Computed values

TiCoPtZn (F-43m) | r2SCAN | E_f: -0.6 eV atom⁻¹
CdAlSbTe (R3m) | r2SCAN+rVV10 | E_f: -0.2 eV atom⁻¹